DFT results

crystal & symmetry & case & theory & electron effective mass m* [m_0] \\
\hline
rock-salt SrSe & - & - & PBE & 0.36 \\
SmMn$_3$Sb$_3$ & #63 & - & r²SCAN & 0.64 \\
InAl$_2$N$_3$ & #119 & - & r²SCAN & 0.23 \\
O3-lithium cobalt dioxide & - & external pressure of 15 GPa & PBEsol & 1.60 \\
BaPbAl$_4$O$_8$ & #44 & - & r²SCAN & 1.13 \\
MgZnSSe & P3m1 & - & LDA (VWN) & 0.16 \\
defect chalcopyrite HgGa$_2$S$_4$ & - & - & r2SCAN+D3(BJ) & 0.21 \\
ordered Mg$_{0.5}$Hg$_{0.5}$S & #115 & - & WC & 0.14 \\